First-principles data

According to r²SCAN, ilmenite-type zinc metastannate has a volumetric mass density of 6.76 g/cm³, an E_hull (compound itself excluded from the hull) of 55 meV atom⁻¹ and an E_coh of 4.37 eV/atom.

According to r²SCAN, Sb6O13 [Imm2] has a volumetric mass density of 5.70 g/cm³, an E_hull (compound itself excluded from the hull) of 55 meV atom⁻¹ and an E_coh of 4.16 eV/atom.